Calculated properties

Task: estimate the vdW-DF2 result for Ba$_3$Er$_2$P$_4$S$_{16}$ (space group Pbcn, #60).
Answer: cell volume (Z = 4) 2687 Å³ and volume per atom 26.87 Å³

Q: What does PET-OMat-S (machine-learned potential) give for delafossite CuGaO2 (space group R-3m)?
A: The unit cell volume (hexagonal axes, 12 atoms) is 136.6 Å³ and the volume per atom is 11.38 Å³.

Q: What does DFT-PBEsol give for SrPdP (space group P6$_3$/mmc, #194)?
A: The cell volume (6 atoms) is 128.8 Å³ and the volume per atom is 21.46 Å³.

Task: estimate the DFT-PBEsol result for Cd$_3$Zn$_2$Se$_5$ (space group Cm, #8).
Answer: conventional cell volume 512.9 Å³ and number of atoms in the cell 20

Task: estimate the PET-OMat-S (machine-learned potential) result for PtAg$_3$ (space group Cmmm, #65).
Answer: volume of the conventional unit cell 137.1 Å³ and number of atoms in the cell 8

Q: What does r2SCAN+rVV10 give for Ru2Si3 (space group Pbcn)?
A: The volume of the conventional unit cell is 546.0 Å³, the number of formula units Z is 8 and the volume per atom is 13.65 Å³.

Q: What does MACE-MPA-0 (machine-learned potential) give for In2GaAlO4 (space group P-31m)?
A: The unit cell volume is 310.3 Å³, the number of formula units Z is 3 and the volume per atom is 12.93 Å³.

Q: What does DFT-PBEsol give for ZrGeO4 (space group I41/amd)?
A: The conventional cell volume is 281.7 Å³ and the number of atoms in the cell is 24.